{"compound": "Co3Pd4", "space_group": "R-3m", "system": "gap: HSE06, wavelength: 365, period: 100, width: 30, height: 150", "method": "PBEsol, with independent particles", "film n at 365 nm": 1.41, "imaginary part of the film's refractive index at 365 nm": 3.20}